DFT results

D022 TaPd3 [I4/mmm] (+1.6% uniaxial strain along [100]) was studied in WC, where its density of states within about 0.2 eV of the Fermi energy equals 0.374 states/eV per atom and its average v_F equals 5.185 10⁵ m/s. Within PET-OMat-S (machine-learned potential), CoPt3Al2 [Cm] is found to have an atomic volume of 14.3 Å^3/atom. Within DFT (PBEsol), Zn4NiCuGa2 [P4/mmm] (remark: doubtful: the cell is unstable against strain in DFT) is found to have a c11 of 107.8 GPa, a c12 of 77.13 GPa, a c13 of 93.84 GPa, a c33 of 226.7 GPa and a c44 of 48.54 GPa. the B1 NdTe (100)/tetragonal TaP (001) interface was studied in r2SCAN+rVV10, where its shortest nearest-neighbor distance across the interface equals 2.80 Å and its junction contact potential equals -1.40 eV. Within DFT (r2SCAN), monoclinic IrPdSb4 [No. 14] is found to have a real part of the dielectric function at 633 nm of 11 and an imaginary permittivity ε″ at 633 nm of 30. Within HSEsol, cubic PdGa [No. 221] is found to have a density of states within about 0.2 eV of the Fermi energy of 0.300 states/eV per atom and an average v_F of 10.29 10⁵ m/s. NiPdCu4 [P4/mmm] was studied in DFT (r2SCAN), where its D(E_F) equals 0.35 per eV per atom. rhombohedral FeCN2 [No. 166] was studied in PET-OMat-S (machine-learned potential), where its heat of formation equals 0.19 eV atom⁻¹. Within WC, Rb2O [P63/mmc] (remark: doubtful: it includes the strain energy of another functional's geometry) is found to have a total-energy difference E − E_Fm-3m of 12.49 meV per atom. Within DFT (r2SCAN), hexagonal ZrAgGa [No. 189] is found to have an unscreened Drude plasma energy of 2.03 eV, a minimum Drude plasma frequency over polarization directions of 1.69 eV, a lowest plasmon frequency of 14.13 eV, a solar-weighted absorptance of an optically thick sample of 45 %, a fraction of daylight transmitted by a 10-nm-thick film of 20 % and a width of the energy range where the principal components of Re ε differ in sign of 0.00 eV. orthorhombic Ba3AlF9 [No. 62] was studied in hybrid DFT (HSE06), where its calculated minimum direct energy gap equals 8.95 eV and its calculated band-gap energy (incl. SOC) equals 8.96 eV. Within r2SCAN+U, Y2Mn3Sb3O14 [C2/m] is found to have an E above hull of 9 meV per atom, a mass density of 5.84 g/cc and a SOC-corrected formation energy of -2.361 eV atom⁻¹. Within DFT (r2SCAN), tetragonal FePdCu2 [No. 99] (ε_[100] = +2%, uniaxial) (remark: without LO-TO splitting) is found to have an ω_max(Γ) of 252 cm^-1. Within r2SCAN with spin–orbit coupling, electron carriers in trigonal Sc2TeO6 [No. 150] is found to have a Seebeck coefficient S at T = 300 K and doping concentration 1e+18 cm⁻³ of -491 μV K⁻¹, a Seebeck coefficient S at T = 300 K and doping concentration 1e+19 cm⁻³ of -295 μV K⁻¹, a Seebeck coefficient S at T = 300 K and doping concentration 1e+20 cm⁻³ of -122 μV K⁻¹ and a Seebeck coefficient S at T = 300 K and doping concentration 1e+21 cm⁻³ of -35 μV K⁻¹. Within DFT (r2SCAN), Mg6NiPt5 [Cmmm] is found to have a plasma frequency ω_p of 6.57 eV, a v_F,rms of 10.9 ×10⁵ m/s, a ρ·λ of 12.7 ×10⁻¹⁶ Ω m², a minimum plasma energy ħω_p of 6.02 eV, an ω_p,max of 7.39 eV and a ρλ product along the best axis of 9.80 ×10⁻¹⁶ Ω m². Within rVV10, trigonal HfZrMoTe6 [No. 156] is found to have a compression modulus of 34 GPa.